Simulation summary

DFT-r2SCAN predicts that SrCu₃Si in #74 has a reflectance at a wavelength of 450 nm of 52 %, a reflectance at a wavelength of 550 nm of 57 %, a reflectance at a wavelength of 633 nm of 60 % and a reflectance at a wavelength of 650 nm of 61 %. DFT-r2SCAN predicts that Sc₅Rh₆Sn in #65 has a reflectance at a wavelength of 450 nm of 32 %, a reflectance at a wavelength of 550 nm of 43 %, a reflectance at a wavelength of 633 nm of 50 % and a reflectance at a wavelength of 650 nm of 52 %.